Calculated properties

r2SCAN+U, with Eu²⁺ and U = 5 eV gives EuHF3 (P21/m) an energy gap E_g including the 4f states at the r2SCAN+U level of 3.40 eV.